DFT results

C2H4N2Se2 (P21/c) was studied in r2SCAN+D3(BJ), where its volume of the unit cell equals 269.1 Å³ and its number of atoms in the cell equals 20.
Within DFT-r2SCAN, low-cristobalite AlPO4 (C2221) is found to have a volume of the unit cell (Z = 4) of 351.4 Å³.
Within PET-OMAD-S (machine-learned potential), LaInAlGe2 (P3m1) is found to have a unit-cell volume of 118.6 Å³ and a number of atoms in the cell of 5.
C16H18O3 (P21) was studied in r2SCAN+rVV10, where its conventional cell volume equals 596.4 Å³ and its number of formula units Z equals 2.
Within DFT-r2SCAN, rhombohedral perovskite KNbO3 is found to have a conventional cell volume (hexagonal axes) of 195.1 Å³ and a number of atoms in the cell of 15.
Cs2LiCl3 (Cmcm) was studied in PET-OMAD-S (machine-learned potential), where its cell volume V equals 726.9 Å³ and its number of formula units Z equals 4.
FeCo9 (P-6m2) was studied in EAM (force field), where its volume of the conventional unit cell (10 atoms) equals 111.6 Å³.
SnIn2ZrO6 (R32) was studied in MACE-MPA-0 (machine-learned potential), where its unit-cell volume (hexagonal axes) equals 414.3 Å³ and its number of formula units Z equals 3.
Within DFT-r2SCAN, CaCuAu4 (C2/m) is found to have a unit cell volume of 451.0 Å³ and a number of formula units Z of 4.
Within DFT-PBE, BaHfInGe2 (Cmmm) is found to have a unit cell volume (Z = 4) of 513.0 Å³.
Within DFT-r2SCAN, ordered PdNi2Zn2.5Cd0.5 (I4/mmm) is found to have a unit cell volume (24 atoms) of 309.6 Å³.
Within r2SCAN+U, Ba2Fe2O5 (Ama2) is found to have a unit cell volume (36 atoms) of 542.5 Å³.
Within DFT-PBEsol, Mg2Hg2Zn3S7 (Cm) is found to have a cell volume V (28 atoms) of 609.8 Å³.
Within r2SCAN+U, Na3FeO4 (C2/m) is found to have a unit cell volume of 172.2 Å³ and a number of formula units Z of 2.
Within r2SCAN+rVV10, KLiC2 (Pnma) is found to have a volume of the unit cell of 259.5 Å³ and a number of formula units Z of 4.
B2 ScAg (Pm-3m) was studied in DFT-PBE, where its cell volume V equals 40.65 Å³ and its number of formula units Z equals 1.
ThMnFeAl2 (I-4m2) was studied in DFT-r2SCAN, where its volume of the unit cell (Z = 2) equals 191.8 Å³ and its volume per atom equals 19.18 Å³.
Within DFT-r2SCAN, YZn2MoO6 (Pca21) is found to have a unit cell volume (40 atoms) of 485.6 Å³.
Within DFT-r2SCAN, PtGaAlO5 (Cc) is found to have a cell volume (Z = 4) of 319.4 Å³.
Mg2SnSiN4 (I-42m) was studied in PET-OMat-S+D3(BJ) (machine-learned potential), where its cell volume V equals 193.7 Å³, its number of formula units Z equals 2 and its volume per atom equals 12.10 Å³.
Within DFT-PBEsol, CdHg4S2Se3 (Imm2) is found to have a unit cell volume of 545.2 Å³ and a number of formula units Z of 2.
Sc4Bi3Sb (Pm-3m) was studied in PET-OMAD-S (machine-learned potential), where its conventional cell volume equals 205.4 Å³ and its number of atoms in the cell equals 8.
ordered In0.5Ga0.5N (Pmc21) was studied in GFN1-xTB (tight binding), where its unit cell volume (8 atoms) equals 119.0 Å³ and its volume per atom equals 14.87 Å³.
Tl3InTiGeO10 (P21/m) was studied in HSEsol, where its unit cell volume (32 atoms) equals 381.1 Å³.